Simulation summary

Compound	Space group	System	Method	Remark	Result
Sc3Bi2	P4/m	-	r²SCAN+rVV10	-	states at Fermi level with spin-orbit coupling 0.71 per eV per atom
BaCu3Te3	P63/m	-	r²SCAN+rVV10	-	volume 27.6 Å³/atom
cubic double perovskite barium zinc tungstate	-	single point on the r2SCAN geometry	QSGW with the vertex	-	calculated least direct gap 5.51 eV
Nb2W3Mo2	C2/m	-	r²SCAN	-	unscreened plasma energy of free electrons 6.85 eV; least unscreened plasma energy over polarisations 6.50 eV; lowest plasmon 10.62 eV; plasmonic quality −ε1/ε2 at 633 nm 0.09; sunlight absorbed by an opaque piece 35 %; daylight through a 10 nm film 18 %
Ho3GaS6	Cmc21	(110) surface plane, S termination above Ho, from the bulk band edges	r²SCAN	4f levels left out	surface electron affinity 3.50 eV
Th5Au2Bi	I4/mcm	-	r²SCAN+rVV10	-	bulk modulus 87 GPa
Zr6Ga2C	P21/c	-	r²SCAN	-	formation energy -0.51 eV/atom
C3H8BrNPd	P21/c	-	r²SCAN+rVV10	-	electron density of states mass 2.7 m_e; effective density of conduction states at 300 K 1.1e+20 per cm³; distance to the next conduction band 0.05 eV; hole mass 17 m_e; hole density of states mass 15 m_e; effective density of valence states at 300 K 1.4e+21 per cm³
Cs2K2H3Br	Pmmm	-	HISS+SOC	-	calculated band gap 3.93 eV
RhIr4	R-3m	-	r²SCAN	-	unscreened plasma energy of free electrons 9.89 eV; least unscreened plasma energy over polarisations 9.46 eV; plasmonic quality −ε1/ε2 at 633 nm 0.66; sunlight absorbed by an opaque piece 19 %; daylight through a 10 nm film 9 %; width of hyperbolic range 0.00 eV
La5Al2Te2	Cmce	-	r²SCAN+rVV10	-	elastic constant (C11) 86.4 GPa; elastic constant (C12) 32.6 GPa; elastic constant (C13) 31.5 GPa; elastic constant (C22) 85.1 GPa; elastic constant (C23) 34.9 GPa; elastic constant (C33) 83.0 GPa
PdSnF6	R-3	-0.75% biaxial strain in the (0001) plane	r²SCAN	without LO-TO splitting	highest zone-center phonon frequency 553 cm-1
Y6PN2S3	C2/m	-	r²SCAN	metallic, and in good metals electrons carry most of the heat	bulk over shear modulus 1.46; longitudinal sound speed 6.49 km/s; transverse sound speed 3.89 km/s; mean sound speed 4.30 km/s; Debye temperature 478 K; minimum lattice thermal conductivity 1.1 W/(m K)
Bi2CoPdO6	P21/c	-	r²SCAN+U and HSE06	-	highest polar longitudinal frequency 601 cm-1
CaLaPdAg	F-43m	-	GGA-PBEsol	without LO-TO splitting	highest zone-center phonon frequency 176 cm-1
Sr2Ag5Al5	Amm2	-	r²SCAN	-	colour CIELAB (L*) 82; colour CIELAB (a*) -1; colour CIELAB (b*) 1; colour CIELAB (C*) 2
PbSi3CGe3	R3m	-	MACE-MPA-0 (machine-learned potential)	-	bulk modulus 70 GPa
HfZrSb	P4/nmm	-	r²SCAN	-	states at the Fermi level per eV per atom of its element (Hf 5d) 0.79; states at the Fermi level per eV per atom of its element (Zr 4d) 0.94; states at the Fermi level per eV per atom of its element (Sb 5s) 0.010; states at the Fermi level per eV per atom of its element (Sb 5p) 0.080
SrPtWO6	P312	-	r²SCAN	-	electron density of states mass 6.1 m_e; effective density of conduction states at 300 K 3.8e+20 per cm³; distance to the next conduction band 0.15 eV; hole mass 1.9 m_e; hole density of states mass 2.8 m_e; effective density of valence states at 300 K 1.2e+20 per cm³
CaCoTa2N4	Cmcm	-	r²SCAN	-	states at the Fermi level 0.055 per eV per atom
Sr5Ta6O20	P-1	-	r²SCAN	-	formation energy -3.30 eV/atom
Zr3BP	Cmcm	-	r²SCAN	-	permittivity at 633 nm (ε1) 5.7; permittivity at 633 nm (ε2) 21
Nb3Sn(110) (Pm-3n) on top of SiC2N4(110) (Pn-3m)	-	-	r²SCAN+rVV10	this method failed a lab check: work of separation	work of separation 0.85 J/m²
GdGaO3	Pnma	at 600 K	r²SCAN	-	lattice thermal conductivity (a) 3.2 W/(m K); lattice thermal conductivity (b) 3.8 W/(m K); lattice thermal conductivity (c) 3.7 W/(m K)